DFT results

Formula	Space group	System	expt.	Method	Remark	Result
S$_3$Sc$_2$	R$\bar{3}$	at a temperature of 600 K	-	r2SCAN meta-GGA	-	frequency below which heat is carried in 100 nm grains (50%) 78 cm-1; frequency below which heat is carried in 100 nm grains (90%) 210 cm-1
AgHf$_3$Rh$_4$	R$\bar{3}$m	-	-	r2SCAN meta-GGA	-	electrons per atom (filled shells, Hf 5d) 2.8; band centre from the Fermi level (filled shells, Hf 5d) -3.38 eV; electrons per atom (filled shells, Rh 4d) 8.3; band centre from the Fermi level (filled shells, Rh 4d) -3.22 eV; electrons per atom (filled shells, Ag 4d) 9.7; band centre from the Fermi level (filled shells, Ag 4d) -5.24 eV
ordered Mg$_{0.75}$Zn$_{0.25}$Se$_{0.5}$Te$_{0.5}$	Amm2	-	-	PET-OMAD-S (machine-learned potential)	-	formation energy -0.9 eV/atom
BaN$_2$Si	Cmce	substitutional potassium impurity at the barium site (K$_{Ba}$)	-	DD-RSH-CAM	further charges may be stable	transition level above valence band (0/-1) 0.61 eV; transition level below conduction band (0/-1) 4.18 eV
AlAu$_6$Ti$_2$	P4$_2$/mnm	-	-	r2SCAN meta-GGA	-	volume 17 Å³/atom
F$_4$NiRb$_2$	I4/mmm	↑↑↓	-	r2SCAN meta-GGA	-	magnetic moment 0.1 μB/atom
LiO$_2$Ta	P6$_3$/mmc	-	-	a fit to the RPA's screening (on r2SCAN's bands)	-	inverse range of the screening 1.43 Å⁻¹
Ce$_3$Os	Pnma	-	-	r2SCAN meta-GGA	-	hydrostatic bulk modulus 29.4 GPa
Au$_2$La$_2$Sc	P4/mbm	-	-	r2SCAN meta-GGA	-	field gradient Vzz (La) 1.81 ×10²¹ V/m²; quadrupole coupling size (La) 8.99 MHz; highest NQR line (La) 1.88 MHz; field gradient Vzz (Sc) 1.05 ×10²¹ V/m²; field gradient's asymmetry (Sc) 0.00
Au$_2$InSb	R$\bar{3}$m	+2.4% uniaxial deformation along [1$\bar{1}$00]	-	optB86b-vdW	-	volume 23 Å³/atom
IrRh$_3$Zn	C2/m	-	-	r2SCAN meta-GGA	-	mean Bader basin volume (Rh) 14.4 Å³; mean Bader basin volume (Ir) 15.2 Å³; mean Bader basin volume (Zn) 10.7 Å³
Ni$_3$Pt$_4$	R3	-	-	r2SCAN meta-GGA	-	states at the Fermi level per eV per atom of its element (Ni 3d) 1.12; states at the Fermi level per eV per atom of its element (Pt 5d) 0.73
Ni$_2$O$_6$W	Pc	-	-	r2SCAN+U	-	largest atomic moment 1.71 μB; magnetisation 0.00 T; lead of parallel spins over the best other order -10.9 meV per magnetic atom
Au$_3$C$_3$La	P$\bar{3}$m1	-	-	r2SCAN meta-GGA	-	magnetic moment 0.0 μB/atom
NiB	P63/mmc	-	NiB (orthorhombic, Cmcm): formation enthalpy -46.4 kJ/mol (298 K)	r2SCAN meta-GGA	-	formation energy 0.0 eV/atom
BiTe$_2$Tl	R$\bar{3}$m	-	-	rev-vdW-DF2	-	formation energy -0.3 eV/atom
CoGa$_{12}$Sc$_4$	Im$\bar{3}$m	-	-	r2SCAN meta-GGA	-	interband ε2 (0.5 eV) 101; interband ε2 (0.75 eV) 58; interband ε2 (1 eV) 61; interband ε2 (1.25 eV) 50; interband ε2 (1.5 eV) 29; interband ε2 (2 eV) 25
rorisite (CaClF)	P4/nmm	-	-	r2SCAN meta-GGA	-	electrons per atom (filled shells, Cl 3p) 5.8; band centre from the valence band top (filled shells, Cl 3p) -0.95 eV; electrons per atom (filled shells, F 2p) 5.8; band centre from the valence band top (filled shells, F 2p) -2.96 eV
CaCo	R$\bar{3}$m	-	-	r2SCAN+rVV10	-	mean Bader charge (Ca) 1.00 e; mean Bader charge (Co) -1.00 e
C$_9$H$_9$Br$_3$N$_2$O$_3$	P$\bar{1}$	-	-	r2SCAN+rVV10	-	energy above hull 284 meV/atom; cohesive energy 4.61 eV/atom; density 2.36 g/cm³
ordered CdSn$_{0.5}$Ge$_{0.5}$As$_2$	I$\bar{4}$	-	-	r2SCAN+rVV10	-	states at Fermi level with spin-orbit coupling 0.002 per eV per atom
NiPtCuAl	F-43m	-	-	r2SCAN meta-GGA	-	interband ε2 (0.5 eV) 47; interband ε2 (0.75 eV) 20; interband ε2 (1 eV) 17; interband ε2 (1.25 eV) 18; interband ε2 (1.5 eV) 18; interband ε2 (2 eV) 13
Sc5NbN4	C2/m	-	-	r2SCAN meta-GGA	-	formation energy -1.6 eV/atom
Au$_6$InSn	I4/mmm	-	-	r2SCAN meta-GGA	-	interband ε2 (3 eV) 9.8; interband ε2 (5 eV) 5.0